First-principles data

Formula, Space group, Method, Remark, Magnetic moment [μB per formula unit]
Li3(OH)2I, Pmmn, r2SCAN+D4, -, 0.00
CrO2, P42nm, DFT-PBE, not the ground state, 0.00
SbRuO3, Pm-3m, DFT (r2SCAN), doubtful; another spin order may be lower, 1.15
hexagonal antiperovskite LiBa3N, -, DFT-PBE, -, 0.00